Simulation summary

Compound; Space group; Functional; Energy of sulfur adsorption with the revised Perdew–Burke–Ernzerhof (RPBE) functional [eV]
PdAsP(100); P2₁3; RPBE; -0.24